DFT results

When cubic OsBaO3 is calculated with DFT-r2SCAN, the average DOS within approximately ±0.2 eV of the Fermi level is 0.813 states/eV per atom.
We ran DFT-r2SCAN on ZnPbF6 (R-3, No. 148) and found that its EFG tensor eigenvalue Vzz for Pb is -2.35 ×10²¹ V/m², its Pb-site field-gradient asymmetry parameter is 0.00, its EFG tensor eigenvalue Vzz for Zn is -0.76 ×10²¹ V/m², its Zn-site field-gradient asymmetry parameter is 0.00, its magnitude of the Zn quadrupole coupling constant is 2.26 MHz and its highest NQR transition frequency for Zn is 0.677 MHz.
When Ag2Y2Si3 (Cmcm, No. 63) is calculated with DFT-r2SCAN, the bulk modulus K is 103 GPa.
We ran PBE0 on the hydrogen–vacancy complex (H_i–V_N) in sinoite (disilicon dinitride oxide) (remark: v_N–H_i(+4) may not be converged; v_N–H_i can rearrange into a lower defect; at or just beyond a band edge in HSE06) and found that its (+4/+2) level relative to the valence band maximum is 0.03 eV and its (+4/+2) level's depth below the conduction band minimum is 7.33 eV.
We ran DFT-PBEsol on SnGeSi (C2/m) (-2.4% biaxial strain in the (100) plane) (remark: without LO-TO splitting) and found that its highest optical phonon frequency at Γ is 456 cm⁻¹.
When KRb3Sr4Bi2As2 (Imm2) is calculated with DFT-HSE06, the largest normal-mode wavenumber at the simulation cell's Brillouin-zone center is 156.9 cm⁻¹ and the formation energy referenced to the I4mm phases of KRb3Sr4Bi4 and KRb3Sr4As4 is 8.103 meV atom⁻¹.
We ran DFT-PBEsol on VMnCo4Ga2 (R3m) (R3m order with 25% unlike pairs) and found that its ρ_calc is 8.745 g/cm3, its mean nearest-neighbour distance is 2.416 Å, its cell length a is 4.010 Å and its cell length c is 39.36 Å.
We ran DFT-r2SCAN on SnGaTi4C2 (P-6m2, No. 187) and found that its mean interband ε″ (800–2500 nm) is 29.
We ran r²SCAN+rVV10 on Cd4MnSe4Te (I-4) and found that its largest local magnetic moment (spin contribution) is 4.451 μB.
When Ta2CrS6 (C2/m, No. 12) is calculated with r²SCAN+rVV10, the second-order elastic constant C44 is 40.2 GPa, the second-order elastic constant C55 is 38.9 GPa, the second-order elastic constant C66 is 30.0 GPa, the second-order elastic constant C15 is 16.2 GPa, the second-order elastic constant C25 is 9.3 GPa and the second-order elastic constant C35 is 31.1 GPa.
We ran DFT-r2SCAN on Ir2CaGe2 (I4/mmm, No. 139) (remark: without LO-TO splitting) and found that its highest optical phonon frequency at Γ is 279 cm⁻¹.
When the (100) surface of CoAu8 (I4/mmm) (8.7 Å film) is calculated with PBEsol+DMFT (remark: not the ground state), the maximum dynamically screened moment of a d shell in the paramagnetic state is 1.891 μB and the max. d-shell μ_inst is 1.966 μB.
We ran DFT-r2SCAN on Al6PtPd2 (P-3m1, No. 164) and found that its ΔHf is -0.74 eV per atom.
We ran r²SCAN+rVV10 on Cs2RbYCl6 (Pmmn) and found that its magnitude of the Rb quadrupole coupling constant is 9.06 MHz, its highest NQR transition frequency for Rb is 5.09 MHz, its EFG tensor eigenvalue Vzz for Y is -0.27 ×10²¹ V/m² and its Y-site field-gradient asymmetry parameter is 0.68.
When BiGaZr6 (Pm-3, No. 200) is calculated with DFT-r2SCAN, the total spin mag. moment incl. SO coupling is 1.39 μB per formula unit.
We ran DFT-r2SCAN on palmierite-type tribasic barium phosphate and found that its ε_elec from r2SCAN is 3.11.